{"compound": "La2CoRhSi6", "space_group": "#38", "method": "HISS", "density of states N(E) averaged over approximately EF ± 0.4 eV [states/eV per atom]": 0.252, "enthalpy of mixing ΔH_mix from the I4mm end members LaCoSi3 and LaRhSi3 [meV per atom]": -1.488}